Simulation summary

We ran DFT-r2SCAN on CuAl3P2Se2 (space group P-4m2) and found that its misfit strain for the best symmetry-preserving match to InP(001) is 7.5 %, its area of the smallest interface cell matching the InP(001) substrate to within 2% is 140 Å², its ε_misfit for the best simple lattice match to InP(001) without symmetry breaking is 7.5 % and its ε_misfit on InP(001) (best simple lattice match) is 7.5 %.